DFT results

Within CHGNet 0.3.0 (machine-learned potential), ScTaO₄ (scandium tantalate) [Cmc2₁, #36] is found to have a cell volume of 312.9 Å³, a number of atoms in the cell of 24 and a volume per atom of 13.04 Å³.
Within LDA, Ba₂NH (barium nitride hydride) [R3̄m, #166] is found to have a cell volume (hexagonal axes, Z = 3) of 266.9 Å³.
Within r2SCAN, RuOs₃Si₄ [Im3̄m, #229] is found to have a cell volume (16 atoms) of 201.3 Å³ and a volume per atom of 12.58 Å³.
Within PBEsol, Pb₇In₃O₂ [Cmmm, #65] is found to have a cell volume of 607.0 Å³ and a number of formula units Z of 2.
RhAsI [P3m1, #156] was studied in PBE+D3(BJ), where its cell volume (3 atoms) equals 65.77 Å³.
Sr₂NiH₄ [P3̄m1, #164] was studied in r2SCAN, where its cell volume (14 atoms) equals 199.2 Å³ and its volume per atom equals 14.23 Å³.
Within PET-OMat-S (machine-learned potential), La₂NiMnS₆ [Fm3̄m, #225] is found to have a cell volume (40 atoms) of 776.4 Å³ and a volume per atom of 19.41 Å³.
Within r2SCAN, AlGaO₃ [C2/c, #15] is found to have a cell volume of 392.7 Å³ and a number of formula units Z of 8.
Within PBEsol, AuAgGa₄ [Pmn2₁, #31] is found to have a cell volume (Z = 2) of 211.0 Å³ and a volume per atom of 17.58 Å³.
Within r2SCAN, Mn₂Rh [I4/mmm, #139] is found to have a cell volume (6 atoms) of 84.84 Å³.
Within r²SCAN+U+rVV10, VMoO₅ (vanadyl molybdate) [P4/n, #85] is found to have a cell volume of 177.2 Å³ and a number of formula units Z of 2.
NbAu [P4/mmm, #123] was studied in HISS, where its cell volume (Z = 1) equals 34.47 Å³.